r2SCAN+rVV10 run on Tl2CePuSe4 [P2/m] finished: Ce atomic magnetic moment μ(Ce) = 1.01 μ_B, Pu atomic magnetic moment μ(Pu) = 4.84 μ_B